According to HSE06, Na2Ag2GaAl3O8 (space group P1, #1) has a net moment of 0.00 μB/formula unit.
According to r2SCAN, Li24Nb7TcO32 (space group Cm, #8) (remark: the magnetic order is undecided) has a total spin moment of 2.00 μB/formula unit.
At the r2SCAN level, Ca6Zn2N (space group Fm-3m, #225) shows a magnetic moment per formula unit of 0.84 μB.
According to r2SCAN, La6Sn2C (space group Fm-3m) has a net moment per formula unit of 0.00 μB.
According to HSEsol, Ge2V2Te5 (space group P-3m1, #164) (remark: another spin order may be lower) has a net magnetic moment of 4.07 μB per formula unit.
At the PBE level, CoPd (space group C2/m, #12) (remark: another spin order may be lower) shows a magnetic moment of 2.21 μB/formula unit.
At the LDA level, Ta2MoCo (space group Fm-3m, #225) shows a total magnetic moment of 0.73 μB per formula unit.
According to HLE17, rutile MoO2 (space group P42/mnm, #136) (remark: doubtful: the cells may differ in a second way, such as a distortion that only some of them made, so their differences needn't come from the stated change) has a M_tot of 2.00 μB per formula unit.
At the r2SCAN level, YMo2N3 (space group Immm, #71) shows a M_tot per f.u. of 0.00 μ_B.
At the r2SCAN level, Ca7ZrN6 (space group Ibam) shows a total magnetic moment per formula unit of 0.00 μB.
According to r2SCAN+rVV10, La2Ir2I (space group P-6m2) has a net moment of 0.00 μB/formula unit.
According to r2SCAN, Sr2Rh2Al (space group C2/c, #15) has a M_tot per f.u. of 0.00 μ_B.